Simulation summary

La6ZnAl3 in P21/m by r2SCAN (remark: metallic, and in good metals electrons carry most of the heat) -> B/G 2.60, P-wave velocity VP 3.23 km s⁻¹, vt 1.63 km s⁻¹, average sound speed v_avg 1.82 km s⁻¹, Debye temperature (ΘD) 177 K, minimum lattice thermal conductivity 0.38 W/m·K
orthorhombic Y2RhIrSi2 in Pmc21 by r2SCAN (remark: metallic, and in good metals electrons carry most of the heat) -> B/G 1.91, P-wave velocity VP 5.41 km s⁻¹, vt 3.00 km s⁻¹, average sound speed v_avg 3.35 km s⁻¹, Debye temperature (ΘD) 380 K, minimum lattice thermal conductivity 0.93 W/m·K
rhombohedral LiErSe2 in R-3m by r2SCAN -> B/G 1.60, P-wave velocity VP 3.71 km s⁻¹, vt 2.17 km s⁻¹, average sound speed v_avg 2.40 km s⁻¹, Debye temperature (ΘD) 253 K, minimum lattice thermal conductivity 0.56 W/m·K
tetragonal Fe5Al3B2 in P4/mbm by r2SCAN (remark: metallic, and in good metals electrons carry most of the heat) -> B/G 2.72, P-wave velocity VP 6.22 km s⁻¹, vt 3.09 km s⁻¹, average sound speed v_avg 3.47 km s⁻¹, Debye temperature (ΘD) 468 K, minimum lattice thermal conductivity 1.4 W/m·K
CaLaON in P4/mmm by r2SCAN -> B/G 1.68, P-wave velocity VP 6.46 km s⁻¹, vt 3.72 km s⁻¹, average sound speed v_avg 4.13 km s⁻¹, Debye temperature (ΘD) 482 K, minimum lattice thermal conductivity 1.2 W/m·K
SeF in P1 by r2SCAN+rVV10 -> B/G 1.88, P-wave velocity VP 2.39 km s⁻¹, vt 1.33 km s⁻¹, average sound speed v_avg 1.49 km s⁻¹, Debye temperature (ΘD) 162 K, minimum lattice thermal conductivity 0.38 W/m·K
monoclinic Mn2RhAu6 in C2/m by r2SCAN (remark: metallic, and in good metals electrons carry most of the heat) -> B/G 3.55, P-wave velocity VP 3.60 km s⁻¹, vt 1.63 km s⁻¹, average sound speed v_avg 1.84 km s⁻¹, Debye temperature (ΘD) 215 K, minimum lattice thermal conductivity 0.59 W/m·K
rhombohedral Tl2Ti(IO3)6 in R-3 by r2SCAN -> B/G 1.43, P-wave velocity VP 3.16 km s⁻¹, vt 1.90 km s⁻¹, average sound speed v_avg 2.10 km s⁻¹, Debye temperature (ΘD) 248 K, minimum lattice thermal conductivity 0.61 W/m·K
Ba2Sr5Ca5 in C2/m by r2SCAN (remark: metallic, and in good metals electrons carry most of the heat) -> B/G 2.28, P-wave velocity VP 2.88 km s⁻¹, vt 1.52 km s⁻¹, average sound speed v_avg 1.70 km s⁻¹, Debye temperature (ΘD) 135 K, minimum lattice thermal conductivity 0.24 W/m·K
Ba3In2O5Cl2 in I4/mmm by r2SCAN -> B/G 2.03, P-wave velocity VP 4.57 km s⁻¹, vt 2.49 km s⁻¹, average sound speed v_avg 2.78 km s⁻¹, Debye temperature (ΘD) 311 K, minimum lattice thermal conductivity 0.75 W/m·K
trigonal CoNi2 in P-3m1 by r2SCAN (remark: metallic, and in good metals electrons carry most of the heat) -> B/G 2.11, P-wave velocity VP 6.24 km s⁻¹, vt 3.36 km s⁻¹, average sound speed v_avg 3.75 km s⁻¹, Debye temperature (ΘD) 509 K, minimum lattice thermal conductivity 1.5 W/m·K
monoclinic La5Al4 in C2/m by r2SCAN (remark: metallic, and in good metals electrons carry most of the heat) -> B/G 1.84, P-wave velocity VP 3.75 km s⁻¹, vt 2.10 km s⁻¹, average sound speed v_avg 2.34 km s⁻¹, Debye temperature (ΘD) 229 K, minimum lattice thermal conductivity 0.48 W/m·K
tetragonal Ba2RuCuN in P4/mmm by r2SCAN+rVV10 (remark: metallic, and in good metals electrons carry most of the heat) -> B/G 2.14, P-wave velocity VP 4.12 km s⁻¹, vt 2.21 km s⁻¹, average sound speed v_avg 2.47 km s⁻¹, Debye temperature (ΘD) 253 K, minimum lattice thermal conductivity 0.57 W/m·K
monoclinic La2CoPdO6 in P21/c by r2SCAN+U -> B/G 2.76, P-wave velocity VP 5.78 km s⁻¹, vt 2.86 km s⁻¹, average sound speed v_avg 3.21 km s⁻¹, Debye temperature (ΘD) 412 K, minimum lattice thermal conductivity 1.2 W/m·K
CuTaS2 in P63mc by r2SCAN -> B/G 2.04, P-wave velocity VP 5.32 km s⁻¹, vt 2.90 km s⁻¹, average sound speed v_avg 3.23 km s⁻¹, Debye temperature (ΘD) 381 K, minimum lattice thermal conductivity 0.97 W/m·K
orthorhombic Co6OF11 in Amm2 by r2SCAN+U -> B/G 3.46, P-wave velocity VP 5.93 km s⁻¹, vt 2.71 km s⁻¹, average sound speed v_avg 3.05 km s⁻¹, Debye temperature (ΘD) 403 K, minimum lattice thermal conductivity 1.2 W/m·K
orthorhombic La3YGe2 in Immm by r2SCAN (remark: metallic, and in good metals electrons carry most of the heat) -> B/G 1.79, P-wave velocity VP 3.95 km s⁻¹, vt 2.23 km s⁻¹, average sound speed v_avg 2.48 km s⁻¹, Debye temperature (ΘD) 239 K, minimum lattice thermal conductivity 0.49 W/m·K
orthorhombic Pd3Be in Cmcm by r2SCAN (remark: metallic, and in good metals electrons carry most of the heat) -> B/G 4.51, P-wave velocity VP 4.68 km s⁻¹, vt 1.93 km s⁻¹, average sound speed v_avg 2.19 km s⁻¹, Debye temperature (ΘD) 277 K, minimum lattice thermal conductivity 0.86 W/m·K
tetragonal La4IrS3 in I4/mmm by r2SCAN+rVV10 (remark: metallic, and in good metals electrons carry most of the heat) -> B/G 2.15, P-wave velocity VP 4.14 km s⁻¹, vt 2.22 km s⁻¹, average sound speed v_avg 2.48 km s⁻¹, Debye temperature (ΘD) 249 K, minimum lattice thermal conductivity 0.54 W/m·K
C10H8CdCl2I2N2 in P21/c by r2SCAN+rVV10 -> B/G 2.94, P-wave velocity VP 2.39 km s⁻¹, vt 1.16 km s⁻¹, average sound speed v_avg 1.30 km s⁻¹, Debye temperature (ΘD) 158 K, minimum lattice thermal conductivity 0.43 W/m·K
tetragonal Sc4CoPt3 in I4/mmm by r2SCAN (remark: metallic, and in good metals electrons carry most of the heat) -> B/G 2.98, P-wave velocity VP 4.42 km s⁻¹, vt 2.13 km s⁻¹, average sound speed v_avg 2.39 km s⁻¹, Debye temperature (ΘD) 275 K, minimum lattice thermal conductivity 0.72 W/m·K
CaMg2CuAu4 in R-3m by r2SCAN (remark: metallic, and in good metals electrons carry most of the heat) -> B/G 3.27, P-wave velocity VP 3.02 km s⁻¹, vt 1.41 km s⁻¹, average sound speed v_avg 1.58 km s⁻¹, Debye temperature (ΘD) 177 K, minimum lattice thermal conductivity 0.46 W/m·K
Ca3SeS2 in P-3m1 by r2SCAN -> B/G 1.43, P-wave velocity VP 6.09 km s⁻¹, vt 3.66 km s⁻¹, average sound speed v_avg 4.05 km s⁻¹, Debye temperature (ΘD) 418 K, minimum lattice thermal conductivity 0.90 W/m·K
Mn2Fe in I4/mmm by r2SCAN (remark: metallic, and in good metals electrons carry most of the heat) -> B/G 2.40, P-wave velocity VP 4.65 km s⁻¹, vt 2.41 km s⁻¹, average sound speed v_avg 2.69 km s⁻¹, Debye temperature (ΘD) 341 K, minimum lattice thermal conductivity 0.95 W/m·K